First-principles data

Co5Cr3O16 in Cm
functional: r²SCAN+U
mean Bader basin volume (Co): 6.9 Å³
mean Bader basin volume (Cr): 6.5 Å³
mean Bader basin volume (O): 11.2 Å³

CuV5 in Cmmm, No. 65
functional: DFT (r2SCAN)
mean Bader basin volume (V): 12.7 Å³
mean Bader basin volume (Cu): 15.5 Å³

BaIrSn5 in P4/mmm, No. 123
functional: DFT (r2SCAN)
mean Bader basin volume (Ba): 24.3 Å³
mean Bader basin volume (Ir): 24.6 Å³
mean Bader basin volume (Sn): 26.9 Å³

C13H9NO4 in P-1, No. 2
functional: r²SCAN+rVV10
mean Bader basin volume (C): 9.6 Å³
mean Bader basin volume (H): 6.1 Å³
mean Bader basin volume (O): 15.0 Å³
mean Bader basin volume (N): 6.9 Å³

C30H22N2O2S4 in P-1, No. 2
functional: r²SCAN+rVV10
mean Bader basin volume (C): 9.7 Å³
mean Bader basin volume (H): 6.7 Å³
mean Bader basin volume (O): 19.4 Å³
mean Bader basin volume (N): 10.6 Å³
mean Bader basin volume (S): 25.7 Å³

MgNiZr in Cmcm, No. 63
functional: DFT (r2SCAN)
mean Bader basin volume (Mg): 16.5 Å³
mean Bader basin volume (Zr): 17.4 Å³
mean Bader basin volume (Ni): 21.6 Å³

AgBaF6Rh in P312, No. 149
functional: DFT (r2SCAN)
mean Bader basin volume (Ag): 20.7 Å³
mean Bader basin volume (Ba): 27.0 Å³
mean Bader basin volume (Rh): 12.0 Å³
mean Bader basin volume (F): 15.8 Å³

Cl13Fr2 in P-1, No. 2
functional: r²SCAN+rVV10
mean Bader basin volume (Fr): 42.2 Å³
mean Bader basin volume (Cl): 29.1 Å³

B2La5N4O2 in C2/m, No. 12
functional: DFT (r2SCAN)
mean Bader basin volume (La): 20.0 Å³
mean Bader basin volume (B): 5.7 Å³
mean Bader basin volume (O): 14.7 Å³
mean Bader basin volume (N): 14.3 Å³

Cr3Mo5 in Cmmm, No. 65
functional: DFT (r2SCAN)
mean Bader basin volume (Mo): 15.8 Å³
mean Bader basin volume (Cr): 11.6 Å³

spinel CoFe2O4 in Fd-3m
functional: r²SCAN+U
mean Bader basin volume (Co): 11.2 Å³
mean Bader basin volume (Fe): 7.5 Å³
mean Bader basin volume (O): 12.3 Å³

GaNaO5U in C2/c, No. 15
functional: DFT (r2SCAN)
mean Bader basin volume (Na): 9.5 Å³
mean Bader basin volume (Ga): 9.1 Å³
mean Bader basin volume (U): 14.1 Å³
mean Bader basin volume (O): 16.8 Å³

Nb2VB4 in Immm
functional: DFT (r2SCAN)
mean Bader basin volume (Nb): 12.7 Å³
mean Bader basin volume (V): 8.7 Å³
mean Bader basin volume (B): 8.8 Å³

BaEr2NiO5 in Immm, No. 71
functional: r²SCAN+U
mean Bader basin volume (Ba): 22.7 Å³
mean Bader basin volume (Er): 12.6 Å³
mean Bader basin volume (Ni): 8.4 Å³
mean Bader basin volume (O): 12.8 Å³

LaMg2Pd9 in P4/mmm
functional: DFT (r2SCAN)
mean Bader basin volume (La): 17.7 Å³
mean Bader basin volume (Mg): 5.5 Å³
mean Bader basin volume (Pd): 18.6 Å³

La2LiP3Rh4 in P-4m2, No. 115
functional: DFT (r2SCAN)
mean Bader basin volume (Li): 3.0 Å³
mean Bader basin volume (La): 19.7 Å³
mean Bader basin volume (Rh): 18.7 Å³
mean Bader basin volume (P): 16.7 Å³